Calculated properties

Ta2Te3 (C2/m); PBEsol with spin–orbit coupling; plasma energy: 1.7 eV; root mean square Fermi speed: 0.26 ×10⁶ m/s; states of both spins at Fermi level: 0.41 per eV per atom; electron phonon coupling lambda: 0.43; transport electron phonon coupling: 0.41; phonon energy below which half of the transport coupling lies: 10 meV
TbOsB2 (Pnma); r²SCAN; states at the Fermi level: 0.38 per eV per atom
Sr3Ti2VN6 (P21/m), double counting: following, bands: r2scan, kelvin: 600; r2SCAN+DMFT at 600 K, paramagnetic; paramagnet's gap by DMFT: 0.0 eV; mass enhancement by DMFT: 1.27; electronic heat capacity coefficient γ by DMFT, per formula unit: 3.8 mJ/(mol K²); paramagnet's largest lasting local moment along one axis by DMFT: 0.20 μB; largest instantaneous local moment along one axis by DMFT: 1.60 μB
Cs4IrS4 (C2/m), +1.5% uniaxial strain parallel to [100]; GGA-PBEsol (remark: not the ground state); volume: 34.2 Å³ per atom
Li2ReCl6 (Pnnm); r²SCAN; electron mass (along c): 7.2 m_e; electron mass (along b): 16 m_e; electron mass (along a): 19 m_e
ZnBe3Se4 (P-43m); r²SCAN; distance to the next valence band: 0.00 eV
Cs2RbCdF6 (C2/m); GGA-PBEsol (remark: without LO-TO splitting); highest zone-center phonon frequency: 398 cm⁻¹
Ru3CoAgAl5 (Cm), neutral Al vacancy (next to 2 Ag, 4 Al, 1 Co and 3 Ru), 30-atom cell; r2SCAN+rVV10; density of states within about 0.4 eV of the Fermi level: 0.395 states/eV per atom; spin polarisation near the Fermi level: -19.18 %; net spin moment of the cell: 8.104 μB; largest spin moment on one atom: 2.258 μB
Y2NiCu3Al4 (P-4m2); r²SCAN; shear modulus: 40.3 GPa; Young's modulus: 107 GPa; Poisson ratio: 0.33; density: 5.26 g/cm³; hydrostatic bulk modulus: 104 GPa; universal anisotropy index: 0.29
ordered Hf0.25Zr0.75O2 (P-1); r²SCAN; cohesive energy with spin-orbit coupling: 7.55 eV/atom
Y6RuI10 (P-1), 99Ru Mössbauer spectrum; r2SCAN+rVV10; isomer shift against Ru metal (Ru): 0.51 mm/s; quadrupole coupling (Ru): 3.11 mm/s; field gradient Vzz (Ru): 40.1 ×10²¹ V/m²; field gradient's asymmetry (Ru): 0.04
Sr3Mn2FeO9 (P-3m1), at a temperature of 300 K; r2SCAN+U; frequency below which heat is carried in 100 nm grains (50%): 105 cm-1; frequency below which heat is carried in 100 nm grains (90%): 324 cm-1
melt-quenched amorphous silicon zirconium lanthanum oxynitride (Zr/(Si+Zr+La) = 0.19, La/(Si+Zr+La) = 0.15, N/(N+O) = 0.59); r2SCAN+rVV10 (remark: a learned potential made the glass; this method failed its lab check; its conductivities tend to be low); Allen-Feldman thermal conductivity (600 K): 0.986 W/(m K)
BaSrHgGe (P-43m); MS-B86bl (remark: doubtful: it includes the strain energy of another functional's geometry); energy relative to the F-43m order: 60.22 meV/atom
PbZn3O4 (P-4m2); vdW-DF2 (remark: doubtful: the cell is unstable against strain in DFT); elastic constant C11: 154.3 GPa; elastic constant C12: 51.07 GPa; elastic constant C13: 85.10 GPa; elastic constant C33: 117.2 GPa; elastic constant C44: -124.5 GPa
La2SbO2 (I4/mmm); r²SCAN; states at the Fermi level per eV per atom of its element (La 5d): 0.062; states at the Fermi level per eV per atom of its element (La 4f): 0.019; states at the Fermi level per eV per atom of its element (Sb 5s): 0.013; states at the Fermi level per eV per atom of its element (Sb 5p): 0.61; states at the Fermi level per eV per atom of its element (O 2p): 0.013